Simulation summary

compound  space group  method  calculated band gap [eV]
Pb2Sb2S3Po2  P-3m1, No. 164  HSE06  0.41
potassium scandium oxide (KScO2)  R-3m, No. 166  HSE06  5.36